Computed values

hybrid DFT (HSE06) predicts that triclinic C23H32N4 (P1) has a calculated minimum direct band gap of 3.27 eV and a calculated band-gap energy (incl. SOC) of 3.24 eV.
r2SCAN+rVV10 with HSE06 band edges gives O incorporated on the P sublattice in orthorhombic silicon phosphide (Cmc2_1) (under growth conditions most conducive to the defect, on the 4a site at (0, 0.11, 0.35)) a formation energy with the Fermi level at midgap of 2.63 eV.
PET-OMAD-S (machine-learned potential) gives Pb6Se5Te (P-3m1) a bulk elastic modulus of 46 GPa.
r2SCAN+rVV10 with HSE06 band edges predicts that a Mo-on-Se antisite defect in tetragonal Cu2MoSe4 (P-42m) has a charge-state transition level (1-/0) referenced to the VBM of 1.18 eV and a charge-state transition level (1-/0) under the CBM of 0.18 eV.
DFT (r2SCAN) predicts that 4H-SiC(000-1)/TiC(111) heterointerface with Sb atoms occupying Si sites (3.05×10¹⁴ cm⁻²) (remark: a nearly equal site gives another shift; an idealized interface; this method failed its lab check on Si and Ge) has a ΔE(X_Si, 4H-SiC bulk) vs. main interface site of 0.20 eV, a ΔE(X_Si, layer 6 of 4H-SiC), referenced to the main interface site of 0.12 eV, a substitutional site energy on the Si site in the fourth atomic layer of 4H-SiC, relative to the main interface site of 0.00 eV and a substitutional impurity energy on the Si site in the second atomic layer of 4H-SiC, relative to the main interface site of 0.01 eV.
DFT (r2SCAN) gives rhombohedral LiSr4Tm3Se8 (R-3m) a ρ(300 K) of 30.0 μΩ cm.
hybrid DFT (HSE06) gives trigonal Ru6Co4CuNi (P3m1) a calculated E_gap of 0.00 eV.
DFT (r2SCAN) predicts that rhombohedral Y6PtO12 (R-3) has an average phonon frequency of 323 cm^-1, a θD (from mean phonon frequency) of 619 K, a maximum phonon gap of 0 cm^-1, a ZPVE of 60.0 meV atom⁻¹ and a cV(298 K) of 0.412 J/(g K).
DFT (r2SCAN) gives Nb2Mn (I4/mmm) a mean atomic volume of 15.6 A^3/atom.
DFT (LDA) gives Rb2KTlI4 (P2/m) (remark: doubtful) a reciprocal of the direction-averaged inverse hole effective mass of 1.227 m_e.
DFT (r2SCAN) predicts that monoclinic YCuTeS (P2_1/c) has a nearest-neighbour bond length d(Cu–S) of 2.28 Å, a nearest-neighbour bond length d(Cu–Te) of 2.59 Å and a nearest-neighbour bond length d(Y–S) of 2.78 Å.
DFT (r2SCAN) gives cubic Ba2DyReO6 (Fm-3m) an imaginary part of the interband dielectric function at 3 eV of 0.11 and an imaginary part of the interband dielectric function at 5 eV of 4.9.
DFT (r2SCAN) gives Ba2RhO5 (Pnma) a net magnetic moment μ of 0.00 μ_B/atom.
DFT (r2SCAN) predicts that hexagonal Nb4SnC2Se (P-6m2) has a mean Bader atomic volume of niobium of 13.3 Å3, a mean Bader atomic volume of tin of 25.1 Å3, a mean Bader atomic volume of carbon of 11.8 Å3 and a mean Bader atomic volume of selenium of 21.1 Å3.
r2SCAN+U gives Mn2O3 (C2/c) a spacing between the uppermost valence band and the next one of like spin of 0.40 eV.
DFT (r2SCAN) gives orthorhombic K3CmO3 (Imma) an energy above the hull (EAH) of 27 meV atom⁻¹, a cohesive energy of the solid of 4.18 eV per atom, a ρ of 4.69 g cm⁻³, a M_tot of 0.00 μB per formula unit and a DFT+SOC formation energy of -2.054 eV per atom.
DFT (r2SCAN) predicts that La3Pt8Bi (R3m) has a partial DOS of La 5d states at EF per eV and La atom of 0.35, a partial DOS of La 4f states at EF per eV and La atom of 0.062, a partial DOS of Pt 5d states at EF per eV and Pt atom of 0.33, a partial DOS of Bi 6s states at EF per eV and Bi atom of 0.030 and a partial DOS of Bi 6p states at EF per eV and Bi atom of 0.71.
DFT (r2SCAN) predicts that the (111) surface of OsGe (P213) (remark: may be polar) has a surface energy σ of 1.89 J/m2.
mTASK gives a freestanding sheet of MnSeTe (bilayer, 180° twist, Se on top of Se) a near-Fermi-level density of states (DOS, window half-width ≈ 0.2 eV) of 0.370 states/eV per atom, a spin polarization around the Fermi energy of 75.87 % and a largest local spin magnetic moment μ_spin of 4.006 μ_B.
DFT (r2SCAN) gives amorphous Zr-Mo-N (38 at.% Mo and 12 at.% N, balance Zr) (remark: a learned potential made the glass; some cells are partly ordered; this method failed its lab check) a κe + κL at 600 K of 10.1 W/m-K.
hybrid DFT (HSE06) predicts that a defect pair of Cl incorporated on the S sublattice and a S vacancy in zinc-blende ZnS (F-43m) has a charge-state transition level (1+/3+) referenced to the VBM of 1.09 eV and a charge-state transition level (1+/3+) under the CBM of 2.28 eV.
rev-vdW-DF2 gives MgAg2C2O6 (P-3) a mean atomic volume of 12.0 A^3/atom.
hybrid DFT (HSE06) predicts that NaPbSmO4 (P4122) has a ρ of 6.54 g cm⁻³ and an energy relative to competing phases of 91 meV atom⁻¹.
r2SCAN+rVV10 gives PbZrO3 (001) on rhombohedral BaTiO3 (11-20) an ideal work of separation (W_sep) of 1.21 J/m2, a shortest interatomic distance across the interface of 2.10 Å and an interface dipole potential of 0.66 eV.
DFT (r2SCAN) gives orthorhombic Y3Zn9Si2 (Immm) a free-carrier plasma energy without interband screening of 3.91 eV, a smallest principal Drude plasma energy ħω_p of 3.36 eV, a lowest plasmon excitation energy of 14.06 eV, a solar absorptance of an opaque sample of 39 %, a T_lum (film thickness 10 nm) of 19 % and a spectral width of the hyperbolic regime of 0.00 eV.
r2SCAN+rVV10 gives monoclinic C14H14N4O4Zn (Cc) a shear modulus G of 4.2 GPa, a Young's modulus E of 11.6 GPa, a Poisson ratio of 0.37, a ρ of 1.63 g cm⁻³, a bulk modulus (K) of 12.6 GPa and a universal elastic anisotropy index of 1.3.
DFT (r2SCAN) predicts that orthorhombic BaRh5Sb3 (Cmcm) has a L* (CIELAB colour) of 78, a CIELAB a* of 3, a CIELAB b* of 2 and a C*ab of 4.
DFT (r2SCAN) gives tetragonal LaPbO2Br (I4mm) a ΔHf of -2.57 eV per atom.
DFT (r2SCAN) predicts that orthorhombic lithium magnesium germanate (Pmn2_1) has an absolute value of eQV_zz/h at the magnesium nucleus of 4.88 MHz, a highest nuclear quadrupole resonance frequency of magnesium of 1.41 MHz, a germanium electric field gradient (Vzz) of -1.13 ×10²¹ V/m², an EFG asymmetry parameter η at the Ge site of 0.41, an absolute value of eQV_zz/h at the germanium nucleus of 5.38 MHz and a highest nuclear quadrupole resonance frequency of germanium of 0.884 MHz.
DFT (r2SCAN) predicts that Y2ZnS (Cmcm) has a g(EF) of 0.58 per eV per atom.
DFT (r2SCAN) predicts that TiSn9O20 (C2/m) has a ΔHf of -2.00 eV per atom.
r2SCAN+rVV10 with HSE06 band edges predicts that Hf on Dy's site in Na3DyCl6 (P21/c) (in the growth that favours it most) (remark: further charges may be stable) has an energy of formation for net charge +1 with the electron chemical potential at the VBM of -4.00 eV, an energy of formation for net charge 0 with the electron chemical potential at the VBM of 0.89 eV, an energy of formation for net charge -1 with the electron chemical potential at the VBM of 6.95 eV and an energy of formation for net charge -2 with the electron chemical potential at the VBM of 14.21 eV.